C16H13N3O4S2 (space group P-1) by r2SCAN+rVV10 → minimum C–H interatomic distance 1.08 Å, minimum C–N interatomic distance 1.30 Å, minimum C–C interatomic distance 1.38 Å, minimum O–S interatomic distance 1.44 Å
GdNpO4 (space group P4/mmm, #123) by r²SCAN → calculated minimum direct band gap 0.44 eV, calculated energy gap including spin-orbit interaction 0.24 eV